DFT results

Formula; Symmetry; Case; Theory; Result
tricobalt carbide (Co₃C); Pnma; (100) surface plane, top layer Co, then C; DFT (r2SCAN); out-of-plane displacement of outer cobalt atoms (positive away from the slab centre) -0.16 Å
PtOF₂(010) slab; Pca2₁; top layer F, then F and Pt; r2SCAN+rVV10; out-of-plane displacement of outer fluorine atoms (positive away from the slab centre) 0.00 Å